Task: estimate the PBEsol result for AuCo2Mn (No. 25) (remark: another spin order may be lower).
Answer: total spin moment per formula unit 6.96 μB

Q: What does PBEsol give for Ag3HfPd2 (No. 123)?
A: The net magnetic moment is 0.00 μB per formula unit.

Q: What does r2SCAN give for Ag6Pt (No. 166)?
A: The magnetic moment is 0.00 μB/formula unit.

Q: What does optB88-vdW+SOC give for cubic F6MnZr (remark: other calculations of this phase find no net moment)?
A: The net moment is 5.00 μB/formula unit.

Task: estimate the r2SCAN+rVV10 result for CoCuFeS4Zn (No. 17).
Answer: magnetic moment per formula unit 0.00 μB

Task: estimate the r2SCAN result for Nb2O8VW (No. 35) (remark: not the ground state).
Answer: total magnetic moment 2.83 μB/formula unit

Q: What does r2SCAN+U+rVV10 give for Cl3InNi (No. 221)?
A: The magnetic moment per formula unit is 0.00 μB.

Task: estimate the r2SCAN result for AsLiO6Te (No. 149).
Answer: total spin moment 0.00 μB/formula unit

Task: estimate the r2SCAN+rVV10 result for BiEuFr (No. 129).
Answer: magnetic moment per formula unit 0.00 μB

Task: estimate the r2SCAN result for Co13Ti16 (No. 217).
Answer: total spin moment per formula unit 0.00 μB

Task: estimate the r2SCAN result for FeCo2Al (P4/mmm).
Answer: total magnetization 5.00 μB per formula unit

Task: estimate the PBE+D3 result for A15 V3Ge (Pm-3n).
Answer: magnetic moment 0.00 μB per formula unit

Task: estimate the PBE result for CoLaSi (No. 129).
Answer: total spin moment per formula unit 0.32 μB

Q: What does r2SCAN+rVV10 give for Ba3Se2F2 (R-3m)?
A: The total spin moment is 0.00 μB/formula unit.

Task: estimate the r2SCAN result for B4Re5V3 (No. 38).
Answer: net magnetic moment 0.00 μB per formula unit

Task: estimate the r2SCAN+rVV10 result for AuAl15Bi8As8 (C2).
Answer: total magnetic moment per formula unit 0.00 μB

Q: What does PBE give for Ni9PtRu2 (No. 123) (remark: another spin order may be lower)?
A: The magnetic moment is 7.73 μB per formula unit.

Q: What does HSE06 give for AuCsTe2Zn (No. 67)?
A: The magnetic moment is 0.00 μB/formula unit.

Q: What does rev-vdW-DF2 give for Al3Co4Fe (No. 123)?
A: The magnetic moment is 5.26 μB/formula unit.

Q: What does PBE give for Cs2GeMgSe4 (No. 5)?
A: The magnetic moment per formula unit is 0.00 μB.

Q: What does r2SCAN+rVV10 give for B12H12Mn (No. 12)?
A: The total magnetization is 0.00 μB per formula unit.

Q: What does r2SCAN+D4 give for AgBi4Te7 (No. 164)?
A: The total spin moment is 0.00 μB/formula unit.

Q: What does PBEsol give for CLu2Te (No. 166)?
A: The magnetic moment per formula unit is 0.00 μB.

Task: estimate the HSE06+D3 result for BaC2 (No. 166).
Answer: total magnetic moment per formula unit 0.00 Bohr magnetons

Task: estimate the PBEsol result for FeO6OsSr2 (No. 225) (remark: doubtful; other calculations of this phase find no net moment).
Answer: magnetic moment 2.18 μB per formula unit

Q: What does r2SCAN give for BBe3Co4 (No. 123) (remark: the magnetic order is undecided)?
A: The total spin moment per formula unit is 0.00 μB.

Q: What does r2SCAN+rVV10 give for Se2SiTe2 (No. 29)?
A: The magnetic moment is 0.00 μB per formula unit.

Q: What does r2SCAN+rVV10 give for HfMoO5 (No. 60)?
A: The magnetic moment is 0.00 μB per formula unit.

Task: estimate the r2SCAN+rVV10 result for Bi2MgNi2Zr (No. 122).
Answer: total spin moment 0.00 μB per formula unit

Task: estimate the PBEsol result for MnS2Zn (No. 160) (remark: not the ground state).
Answer: total spin moment 5.00 μB/formula unit

Q: What does r2SCAN+rVV10 give for SrLa5W2O12Cl5 (P-1)?
A: The magnetic moment is 0.00 μB/formula unit.

Q: What does r2SCAN give for C9Hf10 (No. 2)?
A: The magnetic moment is 0.00 μB/formula unit.